Calculated properties

With r2SCAN+rVV10, we obtain for hexagonal Nb2Cs3I9 (P6_3/mmc) a rate of change of the band gap with pressure of -37.2 meV/GPa, a calculated derivative of the band gap with respect to ln V of 0.54 eV, a calculated derivative of the smallest direct gap with respect to ln V of 0.45 eV, a relative change in magnetic moment per unit volumetric strain, (dM/M)/(dV/V) of 0.22 and a bulk modulus B of 14.6 GPa.

Calculations on tetragonal Zn2SeS (P-4m2) with r2SCAN meta-GGA yield a rate of change of the band gap with pressure of 56.4 meV/GPa, a calculated derivative of the band gap with respect to ln V of -4.04 eV, a calculated derivative of the smallest direct gap with respect to ln V of -4.04 eV and a bulk modulus B of 71.6 GPa.